DFT results

r2SCAN meta-GGA predicts that Mg6CoSn2 in P-62m has an enthalpy of formation of 0.0 eV per atom. r2SCAN meta-GGA gives monoclinic Mn3CoNi4 in C2/m a bulk modulus B_0 of 155 GPa. r2SCAN meta-GGA gives cubic MgPdAgIn in F-43m a temperature coefficient of resistivity at 300 K of 0.35 % per K, a specific electrical resistance at 77 K of 1.3 micro-ohm cm, a 8 nm wire resistivity at 300 K along the best of three axes of 18 micro-ohm cm, a current-weighted carrier mean free path ℓ (300 K) of 16 nm, a Drude momentum relaxation time at 300 K of 12 fs and a Wiedemann–Franz electronic thermal conductivity at 300 K of 120 W m-1 K-1. r2SCAN meta-GGA predicts that rhombohedral Ca2Ni16Ga in R3m has an enthalpy of formation of -0.1 eV per atom. r2SCAN+rVV10 with HSE06 band edges gives PtAl(100) (P213) on CaO(100) (Fm-3m) (remark: this method failed a lab check: a barrier's change between two metals on one substrate) an electron barrier height of 1.66 eV and a hole barrier height of 3.65 eV. r2SCAN meta-GGA gives Cu2Zn6Al in C2/m an average net Bader charge per Cu atom of -0.47 e, an average net Bader charge per Zn atom of -0.02 e and an average net Bader charge per Al atom of 1.04 e. r2SCAN+rVV10 predicts that rhombohedral RbTlI2 in R-3m has an effective mass of electrons of 0.45 mₑ. HSE06 hybrid DFT gives KSnSe3 in P-1 a theoretical minimum direct energy gap of 1.92 eV, a theoretical E_g^SOC of 1.55 eV and a theoretical minimum vertical band gap in the presence of SOC of 1.89 eV. r2SCAN+rVV10 shifted to the HSE06 gap gives trigonal NaGaPaCl6 in P-31c a direct-transition absorption onset at α = 1 × 10⁴ cm⁻¹ of 4.63 eV, a theoretical onset–gap separation (E_onset − E_gap) of 1.25 eV, a direct-transition absorption onset at α = 10 × 10⁴ cm⁻¹ of 5.40 eV, an optical absorption coefficient for vertical transitions at a wavelength of 589 nm of 0.00 per μm and an ideal solar conversion efficiency of a 0.5 micron thick PV cell without phonon-assisted absorption of 0.4 %. r2SCAN+rVV10 with HSE06 band edges predicts that I4/mmm VNi3(001) on Pm-3m LaAlO3(100), fit 2 (remark: this method failed a lab check: a barrier's change between two metals on one substrate) has an electron barrier height of 0.870 eV and a hole barrier height of 4.00 eV. r2SCAN+U gives rhombohedral Sr3ScCrO6 in R-3c a F_vib(50 K) of 58 meV atom⁻¹, a F_vib(100 K) of 56 meV atom⁻¹, a F_vib(200 K) of 47 meV atom⁻¹, a F_vib(298 K) of 29 meV atom⁻¹, a F_vib(600 K) of -63 meV atom⁻¹ and a F_vib(1000 K) of -241 meV atom⁻¹. r2SCAN meta-GGA predicts that Au2Ga3Al in P-4m2 (remark: metallic, and in good metals electrons carry most of the heat) has a Pugh's ratio B/G of 3.90, a P-wave velocity V_P of 3.66 km s⁻¹, a transverse wave speed c_T of 1.60 km s⁻¹, a Debye sound velocity v_D of 1.81 km s⁻¹, a Debye characteristic temperature of 203 K and a κ_min of 0.54 W m-1 K-1. DFT-LDA predicts that Hf3PbC in Cmcm has a density of states within about 0.2 eV of the Fermi energy of 0.450 states/eV per atom. r2SCAN+rVV10 gives amorphous Sb38Ge19Ag13Te30 (remark: a learned potential made the glass; this method failed its lab check; its conductivities tend to be low) a κ_AF at 100 K of 0.158 W m-1 K-1, a κ_AF at 150 K of 0.164 W m-1 K-1, a κ_AF at 200 K of 0.167 W m-1 K-1, a κ_AF at 250 K of 0.168 W m-1 K-1, a κ_AF at 400 K of 0.169 W m-1 K-1 and a κ_AF at 500 K of 0.170 W m-1 K-1. r2SCAN+rVV10 gives non-crystalline Si0.78Zr0.22OxNy (N/(N+O) = 0.21) (remark: a learned potential made the glass) a harmonic phonon specific heat at 500 K of 0.802 J g⁻¹ K⁻¹ and a harmonic phonon specific heat at 600 K of 0.851 J g⁻¹ K⁻¹. r2SCAN+rVV10 gives monoclinic KAgHgSe2 in C2/m a m_e* along b of 0.090 mₑ, an effective electron mass at 14° to the [101] direction of 0.22 mₑ and an effective electron mass at 19° to the [10−1] direction of 0.48 mₑ. r2SCAN+rVV10 gives tetragonal ordered Mg0.5Hg0.5SnAs2 in I-4 a stiffness coefficient c16 of 1.1 GPa. r2SCAN+SOC gives In2Ga3N5 in I-4m2 (remark: doubtful: it includes the strain energy of another functional's geometry) an enthalpy of formation of -0.4 eV per atom. r2SCAN+rVV10 gives TlAsP2Se6 in P21 an energy above the ground-state hull of 0.0 meV atom⁻¹, a cohesive energy per atom of 3.07 eV per atom, a D_calc of 5.07 g/cm³ and an E_form (SOC) of -0.183 eV per atom. SevenNet-0 (machine-learned potential) predicts that Nb4InC2P in P-6m2 (remark: without LO-TO splitting) has a highest optical phonon frequency at Γ of 555 cm-1. r2SCAN meta-GGA gives Ta3Mn3N in I41md (remark: the magnetic order is undecided) a total magnetic moment per atom of 0.4 μB/atom. r2SCAN+U gives monoclinic Zn2MnO3 in Cc a zinc phonon band centre of 181 cm-1, a manganese phonon band centre of 194 cm-1 and an oxygen phonon band centre of 436 cm-1. HSE06 hybrid DFT gives tetragonal ordered ScIr2Sn0.5Ge0.5 in P4/nmm an enthalpy of formation of -0.9 eV per atom. r2SCAN meta-GGA gives Y2In2AlSn3 in Pmmm a DOS at E_F with SOC of 0.42 per eV per atom.